* Ca2GeSiN4 [I-4], V on Ge's site: r²SCAN with HSE06 band edges unpaired electrons (charge +1) 0.00, unpaired electrons (charge 0) 1, unpaired electrons (charge -1) 2, unpaired electrons (charge -2) 3, unpaired electrons (charge -3) 4
* La(CN2)Cl [P21/m], S on Cl's site: r²SCAN with HSE06 band edges unpaired electrons (charge +1) 0.00, unpaired electrons (charge 0) 1, unpaired electrons (charge -1) 0.00
* CuGaTeSe [Cc], Cu on Ga's site: r²SCAN+rVV10 with HSE06 band edges unpaired electrons (charge -1) 1, unpaired electrons (charge -2) 0.00
* Th2O(PO4)2 [Cmce], La on Th's site: r²SCAN with HSE06 band edges unpaired electrons (charge +2) 1, unpaired electrons (charge +1) 0.00, unpaired electrons (charge 0) 1, unpaired electrons (charge -1) 0.00
* Sc4In2O9 [P-3c1], N on O's site, site 6f at 0.31 0 0.25: r²SCAN with HSE06 band edges (remark: further charges may be stable) unpaired electrons (charge +3) 0.00, unpaired electrons (charge +2) 1, unpaired electrons (charge 0) 1, unpaired electrons (charge -1) 0.00
* SrZnSnP2O8 [P-1], lanthanum atom occupying a strontium lattice site: r²SCAN with HSE06 band edges unpaired electrons (charge +1) 0.00, unpaired electrons (charge 0) 1, unpaired electrons (charge -1) 0.00
* LuY3O6 [C2], N on O's site, site 4c at 0.14 0.38 0.26: r²SCAN with HSE06 band edges (remark: further charges may be stable) unpaired electrons (charge +3) 2, unpaired electrons (charge +2) 1, unpaired electrons (charge 0) 1, unpaired electrons (charge -1) 0.00
* pseudowollastonite-type BaGeO3 [C2/c], C on O's site, site 8f at 0.11 0.31 0.75: r²SCAN with HSE06 band edges unpaired electrons (charge -2) 0.00